Task: estimate the r2SCAN+rVV10 result for monoclinic Y4NiTe2Se [P2/m, #10].
Answer: elastic tensor component C46 13.3 GPa

Q: What does r²SCAN give for hP6-tungsten diboride?
A: The bulk modulus B0 is 323 GPa.